Calculated properties

Crystal  Symmetry  Method  Result
hcp Ru  P63/mmc  LDA  unit cell volume (2 atoms) 26.13 Å³
AuIn3  Fm-3m  WC  unit cell volume 367.9 Å³; number of formula units Z 4; volume per atom 22.99 Å³